{"compound": "Cs2ZnMn2TeF6", "space_group": "C2221", "method": "DFT-r2SCAN", "largest altermagnetic splitting [eV]": 0.56, "mean altermagnetic splitting [eV]": 0.153, "lead of the best altermagnetic order over the best other [meV per magnetic atom]": 3.6}
{"compound": "InVO₃", "space_group": "Pnma, no. 62", "method": "r2SCAN+U", "largest altermagnetic splitting [eV]": 0.04, "mean altermagnetic splitting [eV]": 0.007, "lead of the best altermagnetic order over the best other [meV per magnetic atom]": 0.4}
{"compound": "Ba₂Ni₂PdO₅", "space_group": "I4̄m2, no. 119", "method": "DFT-r2SCAN", "largest altermagnetic splitting [eV]": 0.21, "mean altermagnetic splitting [eV]": 0.049, "lead of the best altermagnetic order over the best other [meV per magnetic atom]": 49.3}